Calculated properties

Crystal  Symmetry  Method  Result
ordered ZnS$_{0.25}$Se$_{0.25}$Te$_{0.5}$  #160  r2SCAN meta-GGA  unit-cell volume (hexagonal axes, 24 atoms) 594.7 Å³
cubic Laves phase HfZn$_2$  -  GGA-PBEsol  unit-cell volume 378.3 Å³; number of atoms in the cell 24; volume per atom 15.76 Å³
RbZrBr$_3$  #194  GGA-PBEsol  unit-cell volume 305.2 Å³; number of atoms in the cell 10
CdZnW$_2$O$_8$  #3  PET-MAD-S 1.6 (machine-learned potential)  unit-cell volume 141.0 Å³; number of formula units Z 1
LiPbAs  P42/mmc  r2SCAN meta-GGA  unit-cell volume 168.5 Å³; number of atoms in the cell 6; volume per atom 28.09 Å³
NaLi$_2$TeF  #123  DFT-LDA  unit-cell volume 79.21 Å³; number of formula units Z 1
Y5Ir19P12  P-62m  r2SCAN meta-GGA  unit-cell volume (36 atoms) 547.2 Å³
NbC  #187  SevenNet-0 (machine-learned potential)  unit-cell volume (Z = 1) 23.80 Å³
GeTaN$_3$  #62  r2SCAN meta-GGA  unit-cell volume 245.4 Å³; number of atoms in the cell 20
Y$_4$BiS$_3$  #65  GGA-PBEsol  unit-cell volume 363.6 Å³; number of formula units Z 2
K$_3$P  #191  PET-OMat-S (machine-learned potential)  unit-cell volume 190.3 Å³; number of atoms in the cell 4; volume per atom 47.58 Å³
PbAl$_2$HfO$_6$  #123  r2SCAN meta-GGA  unit-cell volume 100.9 Å³; number of atoms in the cell 10
TaWO$_5$  #15  r²SCAN+rVV10  unit-cell volume (28 atoms) 336.8 Å³
AgBa$_2$GaO$_4$  #123  r2SCAN meta-GGA  unit-cell volume (Z = 1) 131.4 Å³
MgTiAu2  Pmmm  r2SCAN meta-GGA  unit-cell volume 137.8 Å³; number of formula units Z 2; volume per atom 17.22 Å³
NbS  #187  HSE06 hybrid DFT  unit-cell volume (2 atoms) 30.50 Å³; volume per atom 15.25 Å³